r2SCAN meta-GGA run on MoPd2Au (R-3m) finished: volume-normalized absorption cross section of a small nanosphere in water (400–700 nm) = 12 μm²/μm³, volume-normalized absorption cross section of a small nanosphere in water (700–1350 nm) = 3.4 μm²/μm³
r2SCAN meta-GGA run on CaPt2In7 (I4/mmm) finished: volume-normalized absorption cross section of a small nanosphere in water (400–700 nm) = 15 μm²/μm³, volume-normalized absorption cross section of a small nanosphere in water (700–1350 nm) = 3.5 μm²/μm³
r²SCAN+rVV10 run on Ba2ScP2 (Ibam) finished: volume-normalized absorption cross section of a small nanosphere in water (400–700 nm) = 7.4 μm²/μm³, volume-normalized absorption cross section of a small nanosphere in water (700–1350 nm) = 11 μm²/μm³
r2SCAN meta-GGA run on PdAl3 (Pnma) finished: volume-normalized absorption cross section of a small nanosphere in water (400–700 nm) = 11 μm²/μm³, volume-normalized absorption cross section of a small nanosphere in water (700–1350 nm) = 5.3 μm²/μm³
r2SCAN meta-GGA run on Zr4In2BN (P-3m1) finished: volume-normalized absorption cross section of a small nanosphere in water (400–700 nm) = 16 μm²/μm³, volume-normalized absorption cross section of a small nanosphere in water (700–1350 nm) = 4.8 μm²/μm³
r2SCAN meta-GGA run on Ni2PdGa (P4/mmm) finished: volume-normalized absorption cross section of a small nanosphere in water (400–700 nm) = 15 μm²/μm³, volume-normalized absorption cross section of a small nanosphere in water (700–1350 nm) = 3.0 μm²/μm³
r2SCAN meta-GGA run on ScPdAgAl (F-43m) finished: volume-normalized absorption cross section of a small nanosphere in water (400–700 nm) = 25 μm²/μm³, volume-normalized absorption cross section of a small nanosphere in water (700–1350 nm) = 5.4 μm²/μm³